Computed values

Calculations on Al3In (Pm-3m, No. 221) (-1.5% biaxial strain in the (111) plane) with MACE-MPA-0 (machine-learned potential) (remark: without LO-TO splitting) yield a highest zone-center phonon frequency of 232 cm-1.
With r²SCAN+U, we obtain for Ra2CrNbO6 (Fm-3m, No. 225) a density of 8.44 g/cm³.
With r²SCAN+D4, we obtain for GeSb3Te5I (R3m, No. 160) an energy above competing phases of 7 meV/atom.
Calculations on Ti2Li (P6_3/mmc, No. 194) with LDA yield a net magnetic moment of 0.00 μB/atom.
With PET-OMat-S (machine-learned potential), we obtain for TiMoCu2 (Pmmm, No. 47) a shear modulus (Hill average) of 52.74 GPa, a Young's modulus (Hill average) of 142.4 GPa, a Poisson's ratio (Hill average) of 0.350, a longitudinal speed of sound in a polycrystal of 5.316 km/s, a transverse speed of sound in a polycrystal of 2.556 km/s and an elastic Debye temperature of 355.6 K.
With LDA, we obtain for Sr2(BH4)I3 (Pm, No. 6) a volume of 23.7 Å³/atom.
With r2SCAN, we obtain for Li4SrSb2 (R-3m, No. 166) a density of 3.64 g/cm³, an energy above competing phases of -6 meV/atom and a cohesive energy of 2.80 eV/atom.
Calculations on lithium sodalite (Li4Al3Si3O12Cl) with HSE06, on the structure from r²SCAN+rVV10 yield an electronic permittivity in HSE06 of 2.32.
Calculations on RbB2F7 (P2, No. 3) with r²SCAN+rVV10 yield a formation energy of -3.15 eV/atom.
Calculations on GdZnI5 (C2/c, No. 15) with r2SCAN yield a formation energy of -1.18 eV/atom.
Calculations on Mg5HgTl3Al (P4mm, No. 99) (wavelength: 800, thickness: 10) with PBE, from the optical spectrum yield a plasma energy of the free electrons of 8.02 eV.
Experiment gives AgNbO3 (phase not stated) a density of 6.8 g/cm³ (theoretical (X-ray) density). Calculations on AgNbO3 (silver niobium oxide) (Pmc2_1, No. 26) with r2SCAN yield a density of 6.72 g/cm³, an energy above competing phases of 15 meV/atom and a cohesive energy of 5.64 eV/atom.
With r²SCAN+rVV10, we obtain for Rb2K2ZnSb2 (R-3m, No. 166) a density of 3.02 g/cm³ and a cohesive energy of 2.08 eV/atom.
With r2SCAN, we obtain for Cr3Si-type Nb3Rh (remark: doubtful) a density of states within about 0.2 eV of the Fermi level of 0.643 states/eV per atom.
Calculations on SrCaPd4 (F-43m) with r2SCAN yield a phonon-limited resistivity at 300 K along the best direction in r2SCAN of 21.85 μΩ cm, a ratio of the highest to the lowest resistivity by direction in r2SCAN of 1, a phonon-limited resistivity at 77 K by Ziman's formula in r2SCAN of 4.36 μΩ cm, a rise of the phonon-limited resistivity with temperature at 300 K in r2SCAN of 0.347 % per K, a Drude lifetime of the electrons at 300 K in r2SCAN of 22.6 fs and a plasma energy in r2SCAN of 3.15 eV.
Calculations on Ba2ZnO2I2 (C2/m) (gap: HSE06, wavelength: 589, thickness: 500) with an independent-particle absorption spectrum (r²SCAN+rVV10, shifted to HSE06's gap) yield a calculated height of the onset of absorption above the band gap of 0.08 eV, a refractive index at 589 nm of 2.07 and a birefringence at 589 nm of 0.066.